First-principles data

Within r2SCAN, α-Co(dca)2 is found to have an energy above the convex hull of 333 meV per atom, a cohesive energy (E<sub>coh</sub>) of 5.49 eV atom⁻¹ and a mass density of 2.02 g cm⁻³.
A vacant S site in HP2-silicon(IV) sulfide (site 4e at 0.41 0.14 0.58) was studied in r²SCAN with HSE06 band edges, where its transition level ε(+2/0) measured from the VBM equals 0.87 eV, its transition level ε(+2/0) measured down from the CBM equals 3.00 eV, its transition level ε(0/-1) measured from the VBM equals 3.41 eV, its transition level ε(0/-1) measured down from the CBM equals 0.45 eV, its transition level ε(-1/-2) measured from the VBM equals 3.83 eV and its transition level ε(-1/-2) measured down from the CBM equals 0.03 eV.
Within r²SCAN+rVV10, ZnNpBr6 (P-31m) is found to have an electron effective mass for density of states calculations of 15 mₑ, an effective conduction band density of states (300 K) of 1.5e+21 per cm³, a ΔE to next CB (same spin) of 0.17 eV, a m<sub>h</sub>* of 6.0 mₑ, a DOS effective mass m*<sub>DOS</sub> (holes) of 6.9 mₑ and an effective DOS N<sub>v</sub> (T = 300 K) of 4.5e+20 per cm³.
Within r2SCAN, Na<sub>2</sub>Sr<sub>2</sub>TeO<sub>6</sub> (C2/m, monoclinic) is found to have an energy above the convex hull of 93 meV per atom, a cohesive energy (E<sub>coh</sub>) of 4.39 eV atom⁻¹, a mass density of 4.04 g cm⁻³ and a ΔH<sub>f</sub> (incl. SOC) of -2.106 eV atom⁻¹.
Within r2SCAN, Ni6Cu2Ga (P42/mnm) is found to have a formation energy from the elements of -0.1 eV atom⁻¹.
Within r²SCAN with HSE06 band edges, interstitial Cs in Cs<sub>3</sub>LiTi<sub>7</sub>O<sub>16</sub> (cesium lithium titanium oxide) (P1, triclinic) (in the growth that favours it most) (remark: further charges may be stable) is found to have a midgap formation energy of 0.17 eV.
HgIn2IBr (C2/m) was studied in r²SCAN+rVV10, where its centroid of the occupied I 5p PDOS (E<sub>VBM</sub> = 0) equals -2.93 eV, its Br 4p electron count per atom (filled states) equals 5.3 and its centroid of the occupied Br 4p PDOS (E<sub>VBM</sub> = 0) equals -3.60 eV.
Within r²SCAN+rVV10, the (100) face of AuP<sub>10</sub> (gold phosphide) (P-1, triclinic) (terminated by 2 P over 2 P and AuP, from the bulk band edges) is found to have a surface electron affinity of 3.9 eV.